Simulation summary

Calculations on WAu$_4$ (R-3m, no. 166) with DFT (PBEsol) yield a conventional cell volume (hexagonal axes, Z = 3) of 249.6 Å³.
With PET-OMat-S (machine-learned potential), we obtain for CdBeSeTe (Pmm2, no. 25) a volume of the unit cell (4 atoms) of 103.8 Å³ and a volume per atom of 25.94 Å³.
With DFT (r2SCAN), we obtain for NaTlAs2O6 (C2/c) a unit-cell volume (40 atoms) of 635.2 Å³.
With PET-MAD-S 1.6 (machine-learned potential), we obtain for zinc-blende aluminum arsenide a unit cell volume (8 atoms) of 183.4 Å³.
With PBE0, we obtain for Zr$_8$Ge$_7$OsO$_{32}$ (C2, no. 5) a unit cell volume of 1007 Å³ and a number of formula units Z of 2.
Calculations on Cs$_2$ZnCl$_5$ (P4/mmm, no. 123) with DFT (PBEsol) yield a unit cell volume of 245.5 Å³ and a number of formula units Z of 1.
Calculations on spinel ZnGa2O4 (Fd-3m) with vdW-DF3-opt1 yield a unit cell volume of 584.5 Å³ and a number of atoms in the cell of 56.
With MS0, we obtain for MgInAlO$_4$ (R3m, no. 160) a unit cell volume (hexagonal axes) of 234.7 Å³, a number of formula units Z of 3 and a volume per atom of 11.18 Å³.
With r2SCAN+rVV10, we obtain for NaLiS (Pnma, no. 62) a unit cell volume (Z = 4) of 201.7 Å³.
Calculations on MnTe$_2$ (manganese ditelluride) (I4$_1$/amd, no. 141) with DFT (r2SCAN) yield a unit cell volume (12 atoms) of 338.6 Å³.
With DFT (r2SCAN), we obtain for ScLiS$_2$ (R-3m, no. 166) a volume of the unit cell (hexagonal axes) of 272.4 Å³ and a number of formula units Z of 3.
With DFT (PBE), we obtain for Sn4SiGeAs8 (Pm) a cell volume of 414.9 Å³ and a number of formula units Z of 1.
Calculations on K$_2$Hg(SeO$_3$)$_2$ (R-3m, no. 166) with DFT (r2SCAN) yield a unit cell volume (hexagonal axes) of 545.5 Å³ and a number of formula units Z of 3.
Calculations on GdHfN$_2$ (R-3m, no. 166) with PET-OMat-S (machine-learned potential) yield a volume of the unit cell (hexagonal axes) of 158.5 Å³, a number of atoms in the cell of 12 and a volume per atom of 13.20 Å³.
Calculations on BiCdO2Br (I4mm) with r2SCAN+rVV10 yield a unit cell volume of 187.9 Å³, a number of formula units Z of 2 and a volume per atom of 18.79 Å³.
Calculations on Cs$_2$CdGeSe$_4$ (Pca2$_1$, no. 29) with r2SCAN+rVV10 yield a unit cell volume (Z = 8) of 2115 Å³.
With DFT (PBEsol), we obtain for zinc-blende indium antimonide a cell volume V of 277.0 Å³ and a number of formula units Z of 4.
Calculations on NbRu2 (P63/mmc) with DFT (PBEsol) yield a cell volume of 88.07 Å³, a number of atoms in the cell of 6 and a volume per atom of 14.68 Å³.
Calculations on LaLuCu$_2$O$_2$S$_2$ (P4mm, no. 99) with MACE-MPA-0+D3(BJ) (machine-learned potential) yield a cell volume (Z = 1) of 119.6 Å³.
Calculations on Ca$_4$GeTe$_3$S$_2$ (P1, no. 1) with DFT (r2SCAN) yield a unit cell volume (10 atoms) of 285.8 Å³.
Calculations on Al$_3$Si (P6$_3$/mmc, no. 194) with MACE-MPA-0 (machine-learned potential) yield a cell volume (Z = 2) of 124.0 Å³.
Calculations on Be$_8$Ge$_8$BiP$_{15}$ (P1, no. 1) with r2SCANh yield a cell volume V (32 atoms) of 574.7 Å³.
Calculations on Cs$_2$Ga$_2$Br$_3$Cl$_3$ (Fmm2, no. 42) with MACE-MPA-0 (machine-learned potential) (remark: doubtful: it relaxed to a cell whose proportions differ from the given one's by over 8%) yield a volume of the unit cell (40 atoms) of 1416 Å³ and a volume per atom of 35.41 Å³.
With rVV10, we obtain for GaSe (Cm) a volume of the unit cell (Z = 4) of 205.1 Å³.